First-principles data

G₀W₀@r²SCAN gives K2MoO4 (C2/m) a computed direct–fundamental quasiparticle gap difference (G₀W₀, electron–hole interaction neglected) of 0.22 eV.
G₀W₀@r²SCAN gives Al4InN5 (P2_1, No. 4) a computed direct–fundamental quasiparticle gap difference (G₀W₀, electron–hole interaction neglected) of 0.00 eV.